TlGeS2 (Pnma) by r²SCAN → r²SCAN bandgap excluding SOC 1.75 eV
Al₃BrGe₃Li₄O₁₂ (P4̄3n, cubic) by r²SCAN → electronic dielectric constant 2.56, phonon contribution to the static permittivity 2.78, real part of the refractive index 1.60, double refraction 0.000, reflectance R (hν < E_g) 0.053, α_el 26.4 Å³ per formula unit
Ca3SiO (Pm-3m) by r²SCAN → hull distance 0.0 meV atom⁻¹, atomization energy per atom 4.39 eV per atom, density 2.64 g/cm^3
Ca₃Ga₂N₄ (C2/c, monoclinic), holes by r2SCAN with spin–orbit coupling → thermopower at 600 K for a doping level of 1e+18 cm⁻³ 597 μV K⁻¹, thermopower at 600 K for a doping level of 1e+19 cm⁻³ 400 μV K⁻¹, thermopower at 600 K for a doping level of 1e+20 cm⁻³ 217 μV K⁻¹, thermopower at 600 K for a doping level of 1e+21 cm⁻³ 104 μV K⁻¹